DFT results

| Compound | Symmetry | Case | Method | Seebeck coefficient at 300 K (doping 1e+18 per cm³) [μV/K] | Seebeck coefficient at 300 K (doping 1e+19 per cm³) [μV/K] | Seebeck coefficient at 300 K (doping 1e+20 per cm³) [μV/K] | Seebeck coefficient at 300 K (doping 1e+21 per cm³) [μV/K] |
|---|---|---|---|---|---|---|---|
| Mg3Nb2O8 | #12 | p-type conduction | HSE06 with spin–orbit coupling | 751 | 552 | 355 | 162 |